| Formula | Space group | System | Method | Remark | me* [m₀] |
|---|---|---|---|---|---|
| X2-Y2SiO5 | No. 15 | biaxially strained by -2% in the (001) plane | r²SCAN | - | 0.60 |
| C6H8BrN | No. 62 | - | r2SCAN+rVV10 | - | 8.00 |
| K3ScSb2 | Ibam | - | r2SCAN+rVV10 | - | 2.10 |
| Ba2Pb | Pnma | - | r²SCAN | - | 0.31 |
| Ba4N2HI | No. 166 | - | r²SCAN | - | 0.75 |
| Mg4ZnCd3S8 | P1 | - | HSE | - | 0.23 |
| AgHgNiF6 | No. 15 | - | r2SCAN+U | - | 2.80 |
| C10H10N4O4S2 | No. 14 | - | r2SCAN+rVV10 | - | 2.70 |
| Rb2NaRhI6 | P-3m1 | - | TASK | doubtful | 1.06 |
| BaPdTe2O6 | No. 15 | - | vdW-DF3-opt2 | doubtful | 3.96 |
| (O2)PbF5 | P-1 | - | r2SCAN+rVV10 | - | 16.00 |
| CuHg2GaTeS3 | No. 8 | - | HSE | - | 0.09 |
| Na2CdPdCl6 | P1 | - | r2SCAN+rVV10 | - | 4.50 |
| CuMn5Cl12 | No. 12 | - | r2SCAN+U+rVV10 | - | 12.00 |
| Hg3Bi2S2Cl8 | No. 12 | - | rev-vdW-DF2+U | - | 1.54 |
| NaCuPaSe3 | No. 63 | - | r²SCAN | - | 5.20 |
| MnHClF2 | No. 11 | - | r2SCAN+U+rVV10 | - | 0.51 |
| Sr2ScOsO6 | P21/c | - | r²SCAN | - | 0.76 |
| RbKAuP | No. 40 | - | PBEsol+D3(BJ) | - | 0.36 |
| C-type Lu2Si2O7 | - | +2.25% [001]/[010] shear strain | HSE | - | 0.47 |
| CI3F | Pnma | at 6 GPa | rVV10 | doubtful | 0.98 |
| CaPbF6 | No. 148 | - | GGA-PBEsol | - | 0.62 |